DFT results

ZnTaO3F in P-1; r2SCAN; volume of the unit cell: 152.9 Å³; number of atoms in the cell: 12
AlSiS3 in Cmc21; optB88-vdW; volume of the unit cell (Z = 8): 784.4 Å³
MoSTe in R3m; rev-vdW-DF2; volume of the unit cell (hexagonal axes, Z = 3): 194.8 Å³; volume per atom: 21.64 Å³
hemimorphite (Zn4Si2O7(OH)2·H2O); B3LYP; volume of the unit cell (Z = 2): 476.0 Å³
AgAuSn6Bi2 in P2; PBEsol; volume of the unit cell (Z = 1): 258.9 Å³
Mo2P3 in P-6m2; HSE12s; volume of the unit cell: 75.54 Å³; number of atoms in the cell: 5
NbVC in P3m1; AM05; volume of the unit cell: 36.64 Å³; number of atoms in the cell: 3
Sn3Ge2 in I-4; r2SCAN; volume of the unit cell: 600.4 Å³; number of formula units Z: 4
ZrPb2O6 in P-3m1; MACE-MPA-0 (machine-learned potential); volume of the unit cell (9 atoms): 113.1 Å³
SnCdTe2 in P4/mmm; rMS-RPBEl; volume of the unit cell (4 atoms): 119.5 Å³
Cs2Te5 in C2/m; LDA; volume of the unit cell (Z = 2): 534.6 Å³
Al2GaPSb2 in P3m1; r2SCAN; volume of the unit cell (6 atoms): 158.3 Å³
NbScCN in R3m; r2SCAN; volume of the unit cell (hexagonal axes): 136.1 Å³; number of formula units Z: 3
ReSnS3Se in P3m1; PBE+D3(BJ); volume of the unit cell (12 atoms): 243.4 Å³
La2RuI2 in R-3m; optB86b-vdW; volume of the unit cell (hexagonal axes, Z = 3): 512.8 Å³
Al8Pt3Pd3 in P2/m; PET-OMat-S (machine-learned potential); volume of the unit cell (Z = 1): 232.8 Å³; volume per atom: 16.63 Å³